compound & symmetry & system & functional & lattice thermal conductivity [W/(m K)] & isotopically pure lattice thermal conductivity [W/(m K)] & lattice thermal conductivity in 100 nm grains [W/(m K)] & lattice thermal diffusivity [mm²/s] & isochoric heat capacity [MJ/(m³ K)] & heat capacity weighted anharmonic linewidth percent of frequency \\
\hline
Y(CN2)F & Cmcm & at 600 K & r2SCAN & 3.5 & 3.5 & 3.0 & 1.2 & 3.01 & 4.7 \\
L-SbOF & Pnma, No. 62 & 300 K & r2SCAN+rVV10 & 3.0 & 3.0 & 2.6 & 1.4 & 2.13 & 4.0 \\
Tb2S3 & Pnma, No. 62 & 600 K & r2SCAN & 1.4 & 1.4 & 1.2 & 0.73 & 1.86 & 4.7 \\
B & Pnnm & at 600 K & r2SCAN & 16 & 17 & 10 & 3.4 & 4.68 & 1.4 \\